Simulation summary

Crystal, Space group, Functional, Electron Fröhlich coupling constant, e⁻ polaron binding energy [meV], Polaron-renormalized electron effective mass [mₑ], αh, Binding energy E_pol of a hole polaron [meV], ⟨ħω_LO⟩ [meV]
α-BiB3O6, C2, r2SCAN, 2.61, 179, 1.5, 4.75, 338, 66